Calculated properties

| formula | symmetry | system | functional | remark | result | observed |
|---|---|---|---|---|---|---|
| O4PbW-III | P2_1/c, no. 14 | - | r²SCAN | - | distance to the convex hull 23 meV/atom; cohesive energy 5.75 eV per atom; D_calc 8.93 g cm⁻³; formation energy E_f calculated with spin–orbit coupling (SOC) -1.994 eV per atom | O4PbW (scheelite, I41/a): density = 8.23 g/cm³ (single crystal, X-ray density, X-ray diffraction); O4PbW (tetragonal, I41/a): formation enthalpy = -1121 kJ/mol |
| trigonal AlPSi | P3m1, no. 156 | - | r²SCAN | - | maximum Pockels coefficient r_max 0.95 pm/V; largest EO figure of merit n³r 25.3 pm/V; maximum electro-optic figure of merit n³r/ε (ε along the field) 2.40 pm/V | - |
| (1 0 0) tetragonal sodium magnesium aluminum sulfide NaMg2AlS4 surface | I-42m, no. 121 | 15.0 Å thick layer | GGA-PBEsol | - | E_vac − E_CBM 3.9 eV | - |
| tetragonal zirconium nickel phosphide ZrNi2P2 | I4/mmm, no. 139 | +1% equibiaxial strain in (100), other strain components zero | r²SCAN | - | softest optical mode frequency at q = 0 (negative if unstable) 140.6 cm-1 | - |
| LiPtTeO6 | P-31c | - | r²SCAN | - | Fermi-level density of states g(E_F) in the presence of SOC 0.54 per eV per atom | - |
| β-Si3N4 | P63/m | interstitial Cr | HSE | further charges may be stable | luminescence band width at 300 K for capture of an electron by the defect with charge +2 0.63 eV | - |
| cubic In32P31Si | P-43m, no. 215 | - | r²SCAN+rVV10 | - | calculated E_g 0.0 eV | - |
| hexagonal GaInO3 | P6_3/mmc, no. 194 | substitutional magnesium impurity at the indium site (Mg_In) | HSE | - | no-phonon line energy for electron trapping by the defect in charge state 0 2.51 eV; d_FC (electron capture, initial charge state 0) 1.09 eV; mean phonon energy ħω for electron capture at q = 0 55 meV; lower limit on the Huang–Rhys factor for electron capture by a center of charge 0 19.7; configuration-coordinate crossing-point barrier for electron capture by the 0 charge state 0.46 eV; E_em (radiative e⁻ capture, initial charge 0) 1.42 eV | - |
| rhombohedral AlCdSbSe | R3m, no. 160 | -2% isotropic strain within the (0001) plane | HSE | - | calculated lowest direct bandgap 1.174 eV; strain energy per atom 7.821 meV/atom; average of the two in-plane principal stresses (tension taken as positive) -2.206 GPa | - |
| tetragonal indium aluminum phosphide InAlP2 | I-42d, no. 122 | - | r²SCAN | signs depend on the cell's orientation | piezoelectric matrix element e14 (stress-charge form) 0.04 C/m²; piezoelectric matrix element e36 (stress-charge form) 0.01 C/m² | - |
| tetragonal Ag-Zn compound Ag8Zn | I4/mmm, no. 139 | - | r²SCAN | - | modulus of rigidity (G) 28.7 GPa; modulus of elasticity 78.9 GPa; ν 0.38; D_calc 10.1 g cm⁻³; B 105 GPa; A^U 1.6 | - |
| a-Si0.89Zr0.11O0.35N1.1 | - | - | r²SCAN+rVV10 | a learned potential made the glass | average Born dynamical charge of nitrogen -2.47 e; average Born dynamical charge of oxygen -2.09 e; average Born dynamical charge of silicon 3.33 e; average Born dynamical charge of zirconium 4.43 e | - |
| (1 1 -2) monoclinic C3H6N7NaO2 surface | C2/c, no. 15 | H (out of Na2H6) termination above H2O (out of CH2NO2), N (out of HN2), N, C (out of CN2), CN, 2 N (out of CN2), HN (out of HN2), CHNO2 (out of CH2NO2) and Na2H6, from the bulk band edges | r²SCAN+rVV10 | - | E_vac − E_CBM 2.2 eV | - |
| orthorhombic barium aluminum phosphide Ba3Al2P4 | Pnma, no. 62 | - | r²SCAN+rVV10 | - | nearest-neighbour bond length d(Al–P) 2.37 Å; nearest-neighbour bond length d(Ba–P) 3.14 Å | - |
| tetragonal lanthanum indium oxide La2InO2 | I4/mmm, no. 139 | - | r²SCAN | - | B_0 56 GPa | - |
| Fd-3m SrPd2(100) on Fm-3m LiBr(100) | - | - | r²SCAN+rVV10 | this method failed a lab check: work of separation | work per unit area to separate the interface into two free surfaces 0.585 J/m2 | - |
| rhombohedral ErFO | - | - | r²SCAN | - | volume per atom 13 Å^3/atom | - |
| monoclinic Ba-Sr-Ca compound BaSr3Ca8 | Cm, no. 8 | - | r²SCAN | - | volume per atom 48 Å^3/atom | - |
| cubic lithium yttrium palladium germanide LiYPdGe | F-43m, no. 216 | - | HSE12s | - | calculated E_g 0.5 eV | - |
| tetragonal Sc-Pd-Al compound Sc3Pd2Al | P4/mmm, no. 123 | - | r²SCAN | - | absolute value of eQV_zz/h at the aluminum nucleus 2.60 MHz; highest zero-field quadrupole resonance frequency of the Al nuclei 0.780 MHz | - |
| hexagonal Nb-Mn-Ir compound Nb2Mn3Ir | P6_3/mmc, no. 194 | - | r²SCAN | - | (ρλ)_max (worst transport axis) 38.3 ×10⁻¹⁶ Ω m² | - |
| orthorhombic niobium molybdenum silicide NbMo4Si | Amm2, no. 38 | under uniaxial strain of -1% in the [001] direction | r²SCAN+SOC | - | volume per atom 15 Å^3/atom | - |
| Mg2RhIrO6 | R3 | - | r²SCAN | - | average Bader volume per Mg atom 4.6 Å³; average Bader volume per Rh atom 11.6 Å³; average Bader volume per Ir atom 11.7 Å³; average Bader volume per O atom 11.8 Å³ | - |
| rhombohedral Se3SiTe4Y8 | R-3m, no. 166 | - | r²SCAN+rVV10 | - | interband contribution to ε_2 at 0.5 eV 51; interband contribution to ε_2 at 0.75 eV 18; interband contribution to ε_2 at 1 eV 6.9; interband contribution to ε_2 at 1.25 eV 8.2; interband contribution to ε_2 at 1.5 eV 13; interband contribution to ε_2 at 2 eV 6.4 | - |